Simulation summary

DFT-PBE gives SbB3O6 [C2, no. 5] a calculated smallest direct band-gap energy Eg,dir of 4.57 eV.